Compound  Symmetry  Case  Method  Remark  Result
4H-SiC  P63mc  Ga on C's site, site 2b at 1/3 2/3 0.44  r2SCAN with HSE06 band edges  further charges may be stable  no. of unpaired e⁻ (charge +3) 2; no. of unpaired e⁻ (charge 0) 1; no. of unpaired e⁻ (charge -1) 0.00
HfI4  C2/c  interstitial copper (Cu_i)  r2SCAN+rVV10 with HSE06 band edges  -  no. of unpaired e⁻ (charge +1) 0.00; no. of unpaired e⁻ (charge 0) 1; no. of unpaired e⁻ (charge -1) 0.00